DFT results

Ti3Sn (Pm-3m) | MACE-MPA-0 (machine-learned potential) | unit cell volume (4 atoms) 72.00 Å³ | volume per atom 18.00 Å³
Zn4TeS3 (P-43m) | GGA-PBE | unit cell volume 178.6 Å³ | number of atoms in the cell 8
RbLi(NO3)2 (Cm) | r²SCAN | unit cell volume (20 atoms) 279.4 Å³
CaPbIn2O6 (R3, No. 146) | r²SCAN | unit cell volume (hexagonal axes) 405.3 Å³ | number of formula units Z 3
LuBiO4 (C2/c) | HSE | unit cell volume (Z = 4) 304.9 Å³
Mg2ScTaO6 (R3, No. 146) | r2SCAN+rVV10 | unit cell volume (hexagonal axes, Z = 3) 326.7 Å³
Ag2Ga2TeSe3 (C2, No. 5) | HISS | unit cell volume 417.5 Å³ | number of atoms in the cell 16 | volume per atom 26.10 Å³
TiTa3Nb2C3 (P3m1, No. 156) | OFR2 | unit cell volume (Z = 1) 122.8 Å³
nickel cyanamide (NiCN2) (Cmcm, No. 63) | r²SCAN | unit cell volume (16 atoms) 156.7 Å³
WRh4Pt7 (P-1) | r²SCAN | unit cell volume 177.1 Å³ | number of atoms in the cell 12 | volume per atom 14.76 Å³
CdI2-type hafnium(IV) selenide | PBE+D3(BJ) | unit cell volume (3 atoms) 72.87 Å³
CaTlSbCl6 (P312, No. 149) | r²SCAN | unit cell volume 294.1 Å³ | number of formula units Z 1
Cs3La3Te5S (Cm, No. 8) | r²SCAN | unit cell volume 1011 Å³ | number of atoms in the cell 24
TlCuS (P4/nmm, No. 129) | rVV10 | unit cell volume (6 atoms) 129.4 Å³
Fe2PtPdNi2 (P4/mmm, No. 123) | GGA-PBEsol | unit cell volume 74.12 Å³ | number of atoms in the cell 6
Ba9Fe3N10 (P63/m) | r²SCAN | unit cell volume 928.8 Å³ | number of formula units Z 2 | volume per atom 21.11 Å³
CaSnI4 (P2/m) | r2SCAN+rVV10 | unit cell volume 243.5 Å³ | number of formula units Z 1
ZnTi(BO3)2 (R-3, No. 148) | r²SCAN | unit cell volume (hexagonal axes, 30 atoms) 273.3 Å³
Ta3N4 (Pnnm, No. 58) | r²SCAN | unit cell volume 160.7 Å³ | number of atoms in the cell 14
Ti6BGa2 (P-62m) | r²SCAN | unit cell volume 137.1 Å³ | number of atoms in the cell 9
ordered Ta1.5Nb0.5Co (Fmm2, No. 42) | r²SCAN | unit cell volume (24 atoms) 367.7 Å³ | volume per atom 15.32 Å³
Sc5InN6 (C2/m, No. 12) | MACE-MPA-0+D3(BJ) (machine-learned potential) | unit cell volume (24 atoms) 273.2 Å³ | volume per atom 11.38 Å³
luzonite-type Ga0.75In0.25P (P-43m, No. 215) | PET-OMAD-S (machine-learned potential) | unit cell volume (8 atoms) 171.0 Å³ | volume per atom 21.38 Å³
AgPdS4 (C2/m, No. 12) | r2SCAN+rVV10 | unit cell volume 269.0 Å³ | number of formula units Z 2 | volume per atom 22.42 Å³
ordered Cd0.125Zn0.875S (F-43m, No. 216) | r²SCAN | unit cell volume 1297 Å³ | number of atoms in the cell 64
La2Zn3Al (Cm, No. 8) | HISS | unit cell volume (Z = 2) 277.0 Å³
MoO2(OH)2 (Fmm2, No. 42) | r²SCAN | unit cell volume 304.1 Å³ | number of formula units Z 4 | volume per atom 10.86 Å³
Rb2Bi(IO3)5 (Aem2, No. 39) | r2SCANh | unit cell volume (92 atoms) 1604 Å³
NiGe3S8F48 (C2/m) | r2SCAN+rVV10 | unit cell volume (120 atoms) 1644 Å³
La2PbZrO6 (R-3) | SevenNet-0 (machine-learned potential) | unit cell volume (hexagonal axes) 504.3 Å³ | number of atoms in the cell 30
chlorargyrite (silver monochloride) | PET-OMAD-S (machine-learned potential) | unit cell volume 161.5 Å³ | number of formula units Z 4
Dy2BC (C2/m, No. 12) | r²SCAN | unit cell volume 302.1 Å³ | number of formula units Z 4